1. AgLaSrSe3 (space group Pnma), evaluated at temperature T = 300 K: r2SCAN+rVV10 frequency below which heat is carried (50%) 32 cm-1, frequency below which heat is carried (90%) 96 cm-1
2. RhSbS (space group P2_13), evaluated at temperature T = 600 K: r²SCAN frequency below which heat is carried (50%) 63 cm-1, frequency below which heat is carried (90%) 122 cm-1
3. Li2BaMnV2O8 (space group P-3), at 600 K: r2SCAN+U frequency below which heat is carried (50%) 56 cm-1, frequency below which heat is carried (90%) 328 cm-1
4. SnPO3F (space group P2_1/c), evaluated at temperature T = 300 K: r2SCAN+rVV10 frequency below which heat is carried (50%) 41 cm-1, frequency below which heat is carried (90%) 229 cm-1
5. α-GaLi5O4, evaluated at temperature T = 300 K: r²SCAN frequency below which heat is carried (50%) 73 cm-1, frequency below which heat is carried (90%) 124 cm-1
6. NaNd2IrO6 (space group P21/c), at 300 K: r²SCAN frequency below which heat is carried (50%) 49 cm-1, frequency below which heat is carried (90%) 145 cm-1
7. wurtzite InSb, evaluated at temperature T = 600 K: r2SCAN+rVV10 frequency below which heat is carried (50%) 32 cm-1, frequency below which heat is carried (90%) 82 cm-1
8. FeAs4 (space group C2/m), at 600 K: r²SCAN frequency below which heat is carried (50%) 88 cm-1, frequency below which heat is carried (90%) 183 cm-1
9. NiPS3 (space group C2/m), at 600 K: r2SCAN+rVV10 frequency below which heat is carried (50%) 58 cm-1, frequency below which heat is carried (90%) 122 cm-1
10. NiMgO2 (space group R-3m), evaluated at temperature T = 300 K: r2SCAN+U frequency below which heat is carried (50%) 119 cm-1, frequency below which heat is carried (90%) 341 cm-1
11. ScAuS2 (space group R-3m), evaluated at temperature T = 600 K: r²SCAN frequency below which heat is carried (50%) 45 cm-1, frequency below which heat is carried (90%) 181 cm-1
12. double perovskite OsScCa2O6, evaluated at temperature T = 600 K: r²SCAN frequency below which heat is carried (50%) 77 cm-1, frequency below which heat is carried (90%) 175 cm-1